Simulation summary

compound  space group  case  theory  remark  result  experiment
B-type Sc2O3  -  +1.5% uniaxial strain along [001]  HSE06+BSE  -  binding energy of the lowest direct exciton 0.658 eV; energy of the lowest bright exciton 5.001 eV; refractive index at 589 nm with excitons 2.197  unstrained Sc2O3 (Ia-3): refractive index = 1.88 (at 550 nm)
Sn3AgBa4O12  Im-3m  -  r2SCAN meta-GGA  -  largest spin moment within a sphere 0.31 μB  -
tungsten trioxide (001)/potassium fluoride (100) interface  -  -  r²SCAN+rVV10  -  work of separation 0.13 J/m²; shortest distance across 3.07 Å; interface dipole 0.32 eV  -
stannite CuZn2InS4  I-42m  Zn on In's site, in the growth that favours it most  r²SCAN with HSE06 band edges  further charges may be stable  formation energy with Fermi level in mid gap 0.15 eV  -
Hf7SiO16  P-1  -  r2SCAN meta-GGA  -  mean Bader charge (Hf) 2.72 e; mean Bader charge (Si) 3.29 e; mean Bader charge (O) -1.40 e  -
SnPb3S2Se2  Pmm2  -  PET-OMAD-S (machine-learned potential)  -  lowest optical phonon at the zone centre (negative if imaginary) -96.70 cm⁻¹  -
Ta3ScMg2N6  C2/m  -  r2SCAN meta-GGA  -  permittivity at 633 nm (ε1) -3.3; permittivity at 633 nm (ε2) 3.3  -
Sc4SbSe2S  P2/m  -  r2SCAN meta-GGA  -  absorption of a small sphere in water (400 to 700 nm) 20 μm²/μm³; absorption of a small sphere in water (700 to 1350 nm) 13 μm²/μm³  -
ZrCs2Br2F4  I4/mmm  -  r²SCAN+rVV10  -  volume 25.6 Å³ per atom  -
KSF5  Cc  -  r2SCAN meta-GGA  -  electron effective mass 6.20 electron masses  -
Ca5Pd4Ag  P4/mmm  (110) surface, 7.4 Å film  HSE12s  -  work function 3.17 eV  -
TiZr4Hf3  Pmm2  -  r2SCAN meta-GGA  -  sizes of spin moments (with spin-orbit coupling, Ti) 0.41 μB; net spin moment (with spin-orbit coupling) 0.31 μB per formula unit  -
AlLa12Si5  Immm  -  r2SCAN meta-GGA  -  nearest neighbours (Si–Si) 2.37 Å; nearest neighbours (La–Si) 3.07 Å; nearest neighbours (La–Al) 3.44 Å  -
SnV2Zr2Si  P4mm  -  r2SCAN meta-GGA  -  volume 18.1 Å³ per atom  -
Sc2AlSi2  Immm  spin-orbit: if heavy  phonons alone in r²SCAN, at 300 K  -  phonon-limited resistivity at 300 K 19.72 μΩ cm; mean free path of electrons at 300 K in r2SCAN, with any correction for spin-orbit coupling 8.4 nm  -
RuLaP  P63/mmc  -  WC  doubtful: the average over energy may be far from the value at the Fermi level itself, and can even change the other way  density of states within about 0.2 eV of the Fermi level 0.906 states/eV per atom  -
rock-salt MnO  Fm-3m  -  DFT (PBEsol)  -  calculated band gap 0.86 eV  band gap = 3.7 eV
Al5Mn  P-62m  -  DFT (PBEsol)  -  volume 14.1 Å³ per atom  -
Sr3P4  Fdd2  substitutional N on the P site, site 16b at 0.09 0.17 0.99  r²SCAN+rVV10 with HSE06 band edges  -  zero phonon line (electron capture at charge +1) 1.03 eV; relaxation energy (electron capture at charge +1) 0.38 eV; mean phonon energy (electron capture at charge +1) 37 meV; lower bound on the Huang Rhys factor (electron capture at charge +1) 10.1; classical barrier to nonradiative capture (electron capture at charge +1) 0.28 eV; emission peak if radiative (electron capture at charge +1) 0.65 eV  -
RhNiK2F6  I4/mmm  -  r²SCAN+U  -  formation energy -2.37 eV per atom  -
Mo5W6Sc  Immm  -  r2SCAN meta-GGA  -  volume 16.0 Å³ per atom  -
WSi2N4  R3m  -  HSE06 hybrid DFT  -  calculated least direct gap 3.01 eV; calculated band gap with spin-orbit coupling 2.58 eV  -
inverse spinel SnCd2O4  Imma  -  r2SCAN meta-GGA  -  formation energy -1.52 eV per atom  -
pyrite-type MnSe2  Pa-3  -  r2SCAN meta-GGA  -  energy above hull 47 meV/atom; cohesive energy 3.39 eV/atom; density 5.38 g/cm³  -